crystal  space group  theory  result
trigonal Te  -  r²SCAN  unit-cell volume 107.7 Å³; number of atoms in the cell 3
TaMo3S8  P-6m2  PBEsol+D3(BJ)-ATM  conventional cell volume (12 atoms) 202.1 Å³; volume per atom 16.84 Å³
Yb2Pd6In13  C2/m  r²SCAN  volume of the conventional unit cell 875.3 Å³; number of formula units Z 2
Zn2MgTe3  Cc  r2SCAN+rVV10  unit cell volume 715.7 Å³; number of formula units Z 4
WCu  P4/mmm  GGA-PBEsol  cell volume (2 atoms) 27.19 Å³
Ge3As4  P-43m  GGA-PBE  unit cell volume (7 atoms) 169.1 Å³; volume per atom 24.16 Å³
AgPd5P  P4/mmm  GGA-PBEsol  cell volume 104.7 Å³; number of atoms in the cell 7
W2NiCoSb4  P-3m1  GGA-PBEsol  volume of the conventional unit cell 145.2 Å³; number of formula units Z 1; volume per atom 18.15 Å³
CuMoF6  P3  CHGNet 0.3.0 (machine-learned potential)  unit-cell volume 341.8 Å³; number of atoms in the cell 24
Ga2Ni2MgLa  P-3m1  r²SCAN  cell volume 108.0 Å³; number of atoms in the cell 6
TiY3O  Pm-3m  AM05  unit cell volume (Z = 1) 105.1 Å³
RuPdNi2Si4  Pm  GGA-PBEsol  volume of the conventional unit cell (8 atoms) 103.3 Å³
Pt2PdZn4  I4/mmm  BEEF-vdW  cell volume (Z = 2) 229.6 Å³; volume per atom 16.40 Å³
YLaBa8O10  P4  GGA-PBEsol  volume of the conventional unit cell 386.7 Å³; number of formula units Z 1
Zn9Pt2Y3  Immm  r²SCAN  volume of the unit cell 485.8 Å³; number of formula units Z 2; volume per atom 17.35 Å³
PtBe2Se3  P-3m1  r²SCAN  unit-cell volume (Z = 2) 225.8 Å³